Simulation summary

LiNbO3-type ZnSnO3 (R3c) by PBEsol, with HSE06's band energies -> acoustic phonon contribution to electron resistivity (to the nearest 5%) 5 %, electron transport relaxation time τe 34 fs, μe (best axis, full e–ph matrix elements) 260 cm²/(V s), magnitude of the Seebeck coefficient at an electron concentration of 10¹⁸ cm⁻³ in that model 260 μV/K, n-type density-of-states effective mass from HSE06 bands 0.24 m_e, μe ⊥ c (tetragonal, trigonal or hexagonal) 260 cm²/(V s)